First-principles data

TaCuRhZn (I-4m2, No. 119) by PBEsol (remark: doubtful) → unscreened plasma energy averaged over polarisation directions 2.942 eV, Drude ħω_p (ab-plane component) 3.044 eV, bulk resistivity × MFP, directional mean 9.807 10⁻¹⁶ Ω m², ρλ perpendicular to the c-axis 9.649 10⁻¹⁶ Ω m²